First-principles data

| Crystal | Symmetry | Theory | Result |
|---|---|---|---|
| AuBi3O6 | P2/m | SevenNet-l3i5+D3(BJ) (machine-learned potential) | Voigt–Reuss–Hill shear modulus 25.81 GPa; aggregate Young's modulus Y (VRH) 69.76 GPa; ν_H 0.352; longitudinal acoustic velocity (polycrystalline average) 3.364 km s⁻¹; S-wave velocity of the polycrystalline material 1.609 km s⁻¹; Debye temperature from elastic constants 216.9 K |
| Y3MoRu4 | P4/mmm | PET-OMat-S (machine-learned potential) | Voigt–Reuss–Hill shear modulus 48.76 GPa; aggregate Young's modulus Y (VRH) 130.0 GPa; elastic modulus C11 223.7 GPa; elastic modulus C12 91.46 GPa; elastic modulus C13 84.55 GPa; elastic modulus C33 199.3 GPa |
| Cu4Zn2Sn2Se7S | P1 | PBEsol | Voigt–Reuss–Hill shear modulus 25.71 GPa; aggregate Young's modulus Y (VRH) 68.36 GPa; largest normal-mode wavenumber at the simulation cell's Brillouin-zone center 304.4 cm^-1; enthalpy of mixing ΔH_mix from the Pmn21 end members Cu2ZnSnS4 and Cu2ZnSnSe4 2.566 meV per atom; ν_H 0.329; longitudinal acoustic velocity (polycrystalline average) 4.232 km s⁻¹ |
| K2CaI2Br2 | Cm | PBEsol | Voigt–Reuss–Hill shear modulus 7.80 GPa; aggregate Young's modulus Y (VRH) 19.80 GPa; largest normal-mode wavenumber at the simulation cell's Brillouin-zone center 195.3 cm^-1; enthalpy of mixing ΔH_mix from the C2/m end members K2CaBr4 and K2CaI4 5.092 meV per atom; ν_H 0.270; longitudinal acoustic velocity (polycrystalline average) 2.670 km s⁻¹ |
| Zr4GeCdC2 | P-6m2 | PET-MAD-S 1.6 (machine-learned potential) | Voigt–Reuss–Hill shear modulus 60.33 GPa; aggregate Young's modulus Y (VRH) 154.6 GPa; elastic modulus C11 230.1 GPa; elastic modulus C12 59.77 GPa; elastic modulus C13 66.30 GPa; elastic modulus C33 217.0 GPa |
| CdMgZnTe3 | Cc | PET-OMat-S (machine-learned potential) | Voigt–Reuss–Hill shear modulus 15.51 GPa; aggregate Young's modulus Y (VRH) 40.75 GPa; largest normal-mode wavenumber at the simulation cell's Brillouin-zone center 247.4 cm^-1; enthalpy of mixing ΔH_mix from the Cc end members CdZn2Te3 and CdMg2Te3 3.353 meV per atom; ν_H 0.314; longitudinal acoustic velocity (polycrystalline average) 3.431 km s⁻¹ |
| Hf3Pd4Si4 | Immm | SevenNet-l3i5 (machine-learned potential) | Voigt–Reuss–Hill shear modulus 53.31 GPa; aggregate Young's modulus Y (VRH) 145.2 GPa; ν_H 0.362; longitudinal acoustic velocity (polycrystalline average) 4.966 km s⁻¹; S-wave velocity of the polycrystalline material 2.309 km s⁻¹; Debye temperature from elastic constants 305.9 K |
| rhombohedral BiAlO3 | - | PBEsol | Voigt–Reuss–Hill shear modulus 81.96 GPa; aggregate Young's modulus Y (VRH) 206.1 GPa; elastic modulus C11 308.6 GPa; elastic modulus C12 121.9 GPa; elastic modulus C13 52.46 GPa; elastic modulus C33 232.8 GPa |